We ran r²SCAN on ThNi2H6 (P6/mmm) and found that its conventional cell volume (Z = 1) is 71.73 Å³.

We ran r²SCAN on BaO6Sb2 (Cmcm, orthorhombic) and found that its conventional cell volume is 967.0 Å³ and its number of formula units Z is 8.

When Pt4S6Se4Ta (P3m1, trigonal) is calculated with rev-vdW-DF2, the conventional cell volume (15 atoms) is 297.1 Å³.

We ran vdW-DF-cx on ordered Ba0.5Ca0.5N6 (Pm, monoclinic) and found that its conventional cell volume (14 atoms) is 201.1 Å³.

We ran r²SCAN on Co6PbSc12 (Im-3, cubic) and found that its conventional cell volume is 728.5 Å³ and its number of formula units Z is 2.

We ran EAM (force field) on AgAl (R-3m, rhombohedral) (remark: doubtful: it relaxed to a cell whose proportions differ from the given one's by over 8%) and found that its conventional cell volume (hexagonal axes, 6 atoms) is 99.87 Å³ and its volume per atom is 16.65 Å³.

When BiInS3 (Cmc21, orthorhombic) is calculated with r2SCAN+D3(BJ), the conventional cell volume is 534.6 Å³ and the number of formula units Z is 4.

When KO8P2Sb (R-3m, rhombohedral) is calculated with r²SCAN, the conventional cell volume (hexagonal axes) is 573.1 Å³ and the number of atoms in the cell is 36.

When Ca2HfO6Zr (P21/c, monoclinic) is calculated with r²SCAN, the conventional cell volume is 256.0 Å³ and the number of formula units Z is 2.

We ran DFT-LDA on S4SnTe (P2/m, monoclinic) and found that its conventional cell volume (Z = 1) is 134.2 Å³.

When La3Si4Sr (Amm2, orthorhombic) is calculated with GGA-PBEsol, the conventional cell volume (16 atoms) is 403.8 Å³.

When Bi2Ge3O9 (P63/m) is calculated with B3LYP, the conventional cell volume is 450.0 Å³ and the number of atoms in the cell is 28.

When L21 GeMnRh2 is calculated with GGA-PBEsol, the conventional cell volume is 215.3 Å³, the number of atoms in the cell is 16 and the volume per atom is 13.46 Å³.

We ran PET-OMat-S (machine-learned potential) on BiLa2O2 (I4/mmm, tetragonal) and found that its conventional cell volume is 238.6 Å³ and its number of atoms in the cell is 10.

We ran SOGGA on TaNbAu8 (Cmmm) and found that its conventional cell volume (20 atoms) is 335.4 Å³.

When HfO8SnTi2 (Imm2, orthorhombic) is calculated with r²SCAN, the conventional cell volume is 273.2 Å³, the number of atoms in the cell is 24 and the volume per atom is 11.39 Å³.

We ran GGA-PBEsol on Ag4AsBiSr (R3m, rhombohedral) and found that its conventional cell volume (hexagonal axes, 21 atoms) is 460.2 Å³ and its volume per atom is 21.92 Å³.

We ran HSE on Hf2WAu (Cmmm) and found that its conventional cell volume is 151.9 Å³ and its number of atoms in the cell is 8.

We ran HISS+SOC on NbRuIr (P63/mmc) and found that its conventional cell volume (6 atoms) is 89.91 Å³.

When Al2GaTe3 (C2/m, monoclinic) is calculated with r²SCAN, the conventional cell volume (Z = 4) is 608.6 Å³ and the volume per atom is 25.36 Å³.

When LaBrClI (Pm) is calculated with SevenNet-l3i5 (machine-learned potential), the conventional cell volume is 265.7 Å³, the number of formula units Z is 2 and the volume per atom is 33.21 Å³.

We ran r2SCAN+rVV10 on 2H-I2Pb (P-3m1, trigonal) and found that its conventional cell volume (Z = 1) is 127.7 Å³ and its volume per atom is 42.56 Å³.

We ran PET-OMat-S (machine-learned potential) on Sn4Pb2SeTe5 (P3m1) and found that its conventional cell volume is 393.8 Å³, its number of formula units Z is 1 and its volume per atom is 32.82 Å³.

When C2HfSi (P63mc, hexagonal) is calculated with WC, the conventional cell volume (8 atoms) is 104.7 Å³.

We ran r²SCAN on TaRe3N6 (P63/mcm) and found that its conventional cell volume is 220.2 Å³ and its number of atoms in the cell is 20.

When vacancy-ordered double perovskite Br6Rb2Ti is calculated with GGA-PBEsol, the conventional cell volume (36 atoms) is 1126 Å³ and the volume per atom is 31.28 Å³.

We ran rSCAN on SnSi2O6 (C2) and found that its conventional cell volume is 251.5 Å³ and its number of formula units Z is 2.

We ran GGA-PBEsol on As6BiRb3Se12 (P-3, trigonal) and found that its conventional cell volume is 650.0 Å³, its number of atoms in the cell is 22 and its volume per atom is 29.55 Å³.

We ran r²SCAN on Ba2Pt3 (R-3m, rhombohedral) and found that its conventional cell volume (hexagonal axes, Z = 3) is 426.0 Å³ and its volume per atom is 28.40 Å³.

We ran HSE on K2La2SSe3 (P3m1, trigonal) and found that its conventional cell volume is 253.6 Å³, its number of formula units Z is 1 and its volume per atom is 31.70 Å³.

When Ca2Si3 (Immm, orthorhombic) is calculated with HSE, the conventional cell volume (Z = 2) is 209.1 Å³.

We ran SevenNet-l3i5 (machine-learned potential) on HfTa2 (Fd-3m, cubic) and found that its conventional cell volume (Z = 8) is 482.4 Å³.